First-principles data

1. ZnAgMgSr in R3m: BEEF-vdW volume of the unit cell (hexagonal axes) 321.3 Å³, number of atoms in the cell 12
2. Re2Se3Te in P-3m1: optB88-vdW cell volume 272.4 Å³, number of atoms in the cell 12
3. MgBaSe2 in Pmmn: DFT (PBEsol) conventional cell volume 223.8 Å³, number of formula units Z 2
4. Os2Y2I in R-3m: r2SCAN+rVV10 conventional cell volume (hexagonal axes) 389.8 Å³, number of atoms in the cell 15, volume per atom 25.99 Å³